Simulation summary

Compound & Symmetry & Method & Result \\
\hline
InS & I4/mcm & PBEsol & unit-cell volume (Z = 8) 383.4 Å³; volume per atom 23.96 Å³ \\
Ti8MoWNi6 & I4/mmm & r2SCAN & unit-cell volume 448.5 Å³; number of formula units Z 2; volume per atom 14.01 Å³ \\
Cd5Hg2Se7 & R3m & Stillinger-Weber (force field) & unit-cell volume (hexagonal axes) 1168 Å³; number of formula units Z 3; volume per atom 27.81 Å³ \\
LiMgBi & P4/nmm & PBEsol & unit-cell volume (6 atoms) 136.4 Å³ \\
LaAg2BiO2Se2 & P4mm & r2SCAN & unit-cell volume 156.9 Å³; number of atoms in the cell 8 \\
AgAuY2O4 & P-6m2 & SevenNet-0 (machine-learned potential) & unit-cell volume (8 atoms) 136.6 Å³ \\
La2Ni3 & Cmce & r2SCAN & unit-cell volume 379.0 Å³; number of formula units Z 4; volume per atom 18.95 Å³ \\
Cu9S5 & R-3m & r2SCAN & unit-cell volume (hexagonal axes, Z = 3) 617.8 Å³; volume per atom 14.71 Å³ \\